DFT results

K$_2$TaRuO$_6$ (space group Fm$\bar{3}$m) by MACE-MPA-0 (machine-learned potential) → energy of formation -2.07 eV per atom
CsRbO2 (space group Imm2) by GGA-PBEsol → energy of formation -1.10 eV per atom
VNi (space group Pmma) by GGA-PBEsol → energy of formation -0.21 eV per atom
delta-YH$_2$, r2SCAN-optimized structure by RPA → energy of formation -0.76 eV per atom [measured: formation enthalpy = -221.8 kJ/mol (cubic, 298 K)]
Ba$_2$Cu$_2$VF$_{12}$ (space group P$\bar{1}$) by r2SCAN+U → energy of formation -3.09 eV per atom
Mn$_2$CuGa (space group P4/mmm) by RPA@PBEsol (remark: doubtful: it includes the strain energy of another functional's geometry) → energy of formation -0.07 eV per atom
AlTi$_2$O$_4$N (space group Cmcm) by r²SCAN → energy of formation -2.89 eV per atom
Ca$_4$Cd$_4$Si$_3$Ge (space group I4mm) by HSE → energy of formation -0.36 eV per atom
Co$_7$SnAl$_4$ (space group P$\bar{3}$m1) by GGA-PBEsol → energy of formation -0.24 eV per atom
LiBeSb (space group P6$_3$mc) by r²SCAN → energy of formation -0.33 eV per atom
ordered Sn$_{1.5}$Ge$_{3.5}$Pb (space group Cm) by TPSS (remark: doubtful: it includes the strain energy of another functional's geometry) → energy of formation 0.18 eV per atom
Zn$_2$LaCu (space group F$\bar{4}$3m) by MACE-MPA-0 (machine-learned potential) → energy of formation -0.21 eV per atom
MgCr$_2$O$_4$ (space group Fd$\bar{3}$m) by RPBE → energy of formation -2.09 eV per atom [measured: formation enthalpy = -1784.1 kJ/mol, or -2.6415 eV/atom (298 K)]
Pu$_2$InGe (space group P4/mmm) by r²SCAN (remark: not the ground state) → energy of formation -0.55 eV per atom
Ag6SnBi (space group P-6m2) by r²SCAN → energy of formation 0.06 eV per atom
La3MoO6 (space group C2/m) by r²SCAN → energy of formation -3.23 eV per atom
K2Na4Ca18O21 (space group P-3m1) by r2SCAN+rVV10 → energy of formation -2.84 eV per atom
Y$_2$SbO$_2$ (space group I4/mmm) by SCAN+rVV10 → energy of formation -3.06 eV per atom
Ba$_2$Cd$_2$Sb$_3$ (space group C2/m) by r2SCAN+rVV10 → energy of formation -0.87 eV per atom
ζ-Ta4C3 (space group R-3m) by r²SCAN → energy of formation -0.71 eV per atom
Pd$_6$AgZn$_2$ (space group Fmmm) by GGA-PBEsol → energy of formation -0.27 eV per atom
Ta$_2$MoCo$_6$Al$_3$ (space group P4/mmm) by MACE-MPA-0 (machine-learned potential) → energy of formation -0.35 eV per atom
La$_4$O$_2$TeS$_3$ (space group Cm) by GGA-PBEsol → energy of formation -2.56 eV per atom
Heusler Ru$_2$TaGa by r²SCAN → energy of formation -0.66 eV per atom